DFT results

DFT-PBEsol predicts that Ge3As4 (P63/m) has a volume of the conventional unit cell of 368.3 Å³ and a number of formula units Z of 2.